At the r²SCAN+U level, Sr$_{16}$MnCr$_7$Sb$_8$O$_{48}$ (space group I4/m, tetragonal) (remark: the magnetic order is undecided) shows a magnetic moment per formula unit of 1.00 μB.
At the r2SCAN meta-GGA level, Ba$_3$BiRuIrO$_9$ (space group Cc, monoclinic) shows a magnetic moment per formula unit of 0.00 μB.
According to PBEsol+U, Gd$_2$Au$_2$GaBi (space group P-6m2, hexagonal) (remark: another spin order may be lower) has a net moment per formula unit of 14.9 μB.
At the r2SCAN meta-GGA level, YTiB4 (space group P6/mmm) shows a magnetic moment per formula unit of 0.00 μB.
According to r2SCAN meta-GGA, L12 Cu$_3$Zn has a total magnetic moment of 0.00 μB/formula unit.
According to r2SCAN meta-GGA, HoAuSi (space group P6$_3$mc, hexagonal) (remark: 4f moments left out) has a total spin moment of 0.00 μB per formula unit.
According to r2SCAN meta-GGA, Fe$_2$RuSi (space group P4mm, tetragonal) has a total magnetic moment per formula unit of 0.00 μB.
According to HSE06 hybrid DFT, TiBiS$_2$ (space group P-6m2, hexagonal) (remark: another spin order may be lower) has a magnetic moment of 0.90 μB per formula unit.
At the r2SCAN meta-GGA level, TaV$_3$C (space group C2/m, monoclinic) shows a magnetic moment of 0.00 μB/formula unit.
According to r²SCAN+U, Pt$_2$CrTiO$_6$ (space group C2/m, monoclinic) (remark: the magnetic order is undecided) has a magnetic moment of 3.0 μB per formula unit.
According to HSE06+D3, ScHfO$_2$Br$_2$ (space group Pmm2, orthorhombic) has a net moment of 0.00 μB per formula unit.
At the SCAN+rVV10 level, Ca$_2$GdO$_3$ (space group P-3m1, trigonal) (remark: not the ground state) shows a total magnetic moment per formula unit of 7.29 μB.
At the HISS level, Fe$_2$PdAl$_2$B$_2$ (space group Cmmm, orthorhombic) (remark: other calculations of this phase find no net moment) shows a magnetic moment per formula unit of 4.04 μB.
At the r2SCAN meta-GGA level, Zn₄KSb₃O₁₂ (space group R3) shows a magnetic moment per formula unit of 0.00 μB.
According to r2SCAN meta-GGA, Lu$_5$Os$_3$Ir$_8$B$_2$ (space group P-6m2, hexagonal) has a total magnetic moment of 0.00 μB/formula unit.
According to r2SCAN meta-GGA, K$_2$GeSi$_3$O$_9$ (space group P6$_3$/m, hexagonal) has a net moment per formula unit of 0.00 μB.
According to r²SCAN+D4, thiophosphoryl fluoride (space group Pnma, orthorhombic) has a net moment per formula unit of 0.00 μB.
According to revTPSS, Fe$_2$AuGa (space group Fm-3m, cubic) (remark: another spin order may be lower) has a magnetic moment of 4.87 μB per formula unit.
At the r²SCAN+rVV10 level, InAl4As5 (space group C2) shows a magnetic moment of 0.00 μB per formula unit.
According to PBEsol+SOC, Fe$_4$IrCoSi$_2$ (space group P-4m2, tetragonal) has a magnetic moment per formula unit of 9.64 μB.
At the r2SCAN meta-GGA level, CoPt$_2$ (space group Immm, orthorhombic) shows a total spin moment of 2.77 μB/formula unit.
At the r2SCAN meta-GGA level, Hf$_3$PdN (space group Cmcm, orthorhombic) shows a net moment of 0.00 μB/formula unit.
According to r2SCAN meta-GGA, zinc silicate-II has a net magnetic moment of 0.00 μB/formula unit.
At the r²SCAN+rVV10 level, lithium borohydride (space group F-43m, cubic) shows a net magnetic moment of 0.00 μB per formula unit.